First-principles data

* intermetallic AuZnIn (space group No. 216): r2SCAN, from the optical spectrum plasma frequency ωp of the free electrons 8.58 eV
* sodium copper sulfide (Na3Cu4S4) (space group No. 12): r2SCAN+rVV10, from the optical spectrum plasma frequency ωp of the free electrons 2.16 eV
* potassium copper phosphide (KCu4P2) (space group No. 166): r2SCAN+rVV10, from the optical spectrum plasma frequency ωp of the free electrons 4.11 eV
* intermetallic BaPt2 (space group No. 227), wavelength: 633, thickness: 10: PBE, from the optical spectrum plasma frequency ωp of the free electrons 3.45 eV
* calcium indium selenide (CaInSe) (space group No. 129): r2SCAN+rVV10, from the optical spectrum plasma frequency ωp of the free electrons 4.52 eV
* scandium antimonide (Sc2Sb) (space group No. 129): r2SCAN, from the optical spectrum plasma frequency ωp of the free electrons 2.92 eV
* Na7CdBC57 (space group No. 1): r2SCAN, from the optical spectrum plasma frequency ωp of the free electrons 2.91 eV
* Cu3Au-type PtCu3: r2SCAN, from the optical spectrum plasma frequency ωp of the free electrons 6.82 eV